With r2SCAN+rVV10, we obtain for C2H4Ba2F2O6S2 (space group P21/c) a G of 18.2 GPa, a Young's modulus of elasticity of 48.0 GPa, a Poisson's ratio of 0.32, a D_calc of 3.60 g/cm³, an inverse volume compressibility of 42.9 GPa and a universal anisotropy index (5G_V/G_R + K_V/K_R − 6) of 0.61.